First-principles data

[HSE06 with spin–orbit coupling] Ca2Mg2As2O (I4/mmm): Seebeck coefficient along a at zero doping and T = 900 K = -482 μV/K
[HSE06 with spin–orbit coupling] B1 lead telluride: intrinsic thermopower at 300 K = -46 μV/K, intrinsic thermopower at 600 K = -34 μV/K, intrinsic thermopower at 900 K = -14 μV/K
[r2SCAN with spin–orbit coupling] Sr2Ca2BiSbO (I4mm) (remark: The undoped crystal's own electrons and holes change the coefficient by 10 μV/K or more up to 10¹⁸ per cm³ at 900 K, and the second set's often at heavier doping and lower temperature too. Those values hang on the gap, and on giving electrons and holes the same relaxation time. r2SCAN usually makes a gap too narrow. HSE06 gives these bands a gap of 0.90 eV): Seebeck coefficient along a at zero doping and T = 600 K = -84 μV/K, Seebeck coefficient along a at zero doping and T = 900 K = -71 μV/K, thermoelectric power of the undoped crystal parallel to the c axis at 600 K = -320 μV/K, thermoelectric power of the undoped crystal parallel to the c axis at 900 K = -144 μV/K
[HSE06 with spin–orbit coupling] orthorhombic SrTa2N4 (Cmcm, orthorhombic): intrinsic thermopower at 600 K = -462 μV/K, intrinsic thermopower at 900 K = -357 μV/K